crystal & symmetry & theory & result \\
\hline
Bi2 Pu1 Rb3 S6 & C2/m & HSE & calculated band gap 2.66 eV \\
Ge1 In1 Pd6 & P4/mmm & r²SCAN & CIELAB lightness 86; color coordinate a* 0.00; CIELAB b* 3; C* (CIELAB color) 3 \\